Calculated properties

- FrAmTe4 (P4/nbm): r2SCAN+rVV10 EFG Vzz (Fr) -18.3 ×10²¹ V/m², EFG asymmetry (Fr) 0.05, EFG Vzz (Te) 66.3 ×10²¹ V/m², EFG asymmetry (Te) 0.45
- Al4SiO8 (C2/m): HSE06 calculated E_gap 6.64 eV; vs lab value: Al4SiO8 (mullite, Pbam): band gap 7.7 eV (single crystal, electron energy loss)
- ScNiGe (Pnma), reaction: uptake_O2: the RPA on a reaction (on r2SCAN's orbitals, with some energies from r2SCAN) (remark: with the correction of another form of a product) energy released by reactive uptake of O₂ in the random-phase approximation 10.56 eV per molecule
- hexagonal HfNiZn (P6̄2m): r2SCAN imaginary dielectric function ε2 (interband only) at 3 eV 15, imaginary dielectric function ε2 (interband only) at 5 eV 6.6
- beta-Sn (I4₁/amd), +1.5% uniaxial strain along [100], other dimensions held: GFN1-xTB (tight binding) (remark: doubtful) strain energy -65.16 meV atom⁻¹, uniaxial stress (tension positive) -10.20 GPa
- ZrSnF6 (Fm-3m), holes: r2SCAN + SOC Seebeck coefficient S at T = 600 K and doping concentration 1e+18 cm⁻³ 677 μV K⁻¹, Seebeck coefficient S at T = 600 K and doping concentration 1e+19 cm⁻³ 479 μV K⁻¹, Seebeck coefficient S at T = 600 K and doping concentration 1e+20 cm⁻³ 285 μV K⁻¹, Seebeck coefficient S at T = 600 K and doping concentration 1e+21 cm⁻³ 117 μV K⁻¹
- triclinic KNa₂P₃O₆N₃H₃·2H₂O (P1̄): r2SCAN electron DOS mass mde 0.52 m₀, effective density of states at the conduction band edge at 300 K 9.5e+18 per cm³, spacing of the two lowest CBs 1.37 eV, density-of-states mass md* for holes 21 m₀, valence band effective density of states Nv at 300 K 2.4e+21 per cm³, energy spacing of the two uppermost valence bands 0.00 eV
- hexagonal U₂OsAl₃ (P6₃/mmc), recoil-free γ-ray resonance absorption by osmium-189: r2SCAN δ(Os) relative to the ¹⁸⁹Ir source -0.53 mm/s
- NdNi4Cd (F-43m): r2SCAN reflectivity at 450 nm 46 %, reflectivity at 550 nm 59 %, reflectivity at 633 nm 65 %, reflectivity at 650 nm 65 %
- tetragonal ScHfRuRh (P4mm): r2SCAN DOS(EF) 0.28 per eV per atom
- BaHfTe2 (P63/mmc), (20-23) surface: r2SCAN+rVV10 (remark: perhaps lowered by a distortion) E_surf 0.48 J/m2
- tetragonal Ti₄PtAg (P4/mmm): PBEsol+DMFT maximum long-time d-shell magnetic moment in the paramagnetic phase 0.109 Bohr magnetons, maximum instantaneous local moment of a d shell 1.677 Bohr magnetons, effective mass enhancement 1.149
- orthorhombic CrNiAs (Pnma): r2SCAN Ni quadrupolar coupling constant CQ (absolute value) 2.98 MHz, maximum nickel nuclear quadrupole resonance (NQR) frequency 1.57 MHz, EFG Vzz (As) 2.16 ×10²¹ V/m², EFG asymmetry (As) 0.51, As quadrupolar coupling constant CQ (absolute value) 16.2 MHz, maximum arsenic nuclear quadrupole resonance (NQR) frequency 8.45 MHz
- monoclinic Si₃PS (C2/m): r2SCAN+rVV10 ρ_calc 2.32 g/cm^3, signed distance to the hull of all other phases (positive above) 81 meV atom⁻¹, E_coh 4.43 eV atom⁻¹
- ferroelectric LiNbO₃ (R3c): RS-DDH calculated E_gap 5.16 eV; vs lab value: band gap 4.0 eV (approximate)
- trigonal HfZr₄TiN₆ (P3m1): HISS density of states within about 0.4 eV of the Fermi energy 0.280 states/eV per atom